crystal	space group	method	bare plasma frequency ωpl [eV]	RMS Fermi velocity [×10⁵ m/s]	ρλ [×10⁻¹⁶ Ω m²]	ωp,min [eV]	maximum plasma frequency [eV]	ρλ along the most favorable axis [×10⁻¹⁶ Ω m²]
Sc2GaSi2	P4/mbm	DFT-r2SCAN	3.76	5.77	21.0	3.37	3.95	20.3